First-principles data

Within r²SCAN, HfZrTiNi3PdAs4 in Pm is found to have an elastic constant (C11) of 212 GPa, an elastic constant (C12) of 102 GPa, an elastic constant (C13) of 93.0 GPa, an elastic constant (C22) of 226 GPa, an elastic constant (C23) of 108 GPa and an elastic constant (C33) of 264 GPa.
Li2B6O9F2 in Cc was studied in r²SCAN, where its elastic constant (C11) equals 68.4 GPa, its elastic constant (C12) equals 55.2 GPa, its elastic constant (C13) equals 26.0 GPa, its elastic constant (C22) equals 78.9 GPa, its elastic constant (C23) equals 20.3 GPa and its elastic constant (C33) equals 80.8 GPa.
Within r²SCAN, Eu2SiS4 in P21/m is found to have an elastic constant (C11) of 76.1 GPa, an elastic constant (C12) of 20.9 GPa, an elastic constant (C13) of 31.5 GPa, an elastic constant (C22) of 64.6 GPa, an elastic constant (C23) of 19.2 GPa and an elastic constant (C33) of 78.5 GPa.
AlPSe4 in I222 was studied in r2SCAN+rVV10, where its elastic constant (C44) equals 11.1 GPa, its elastic constant (C55) equals 6.9 GPa and its elastic constant (C66) equals 1.3 GPa.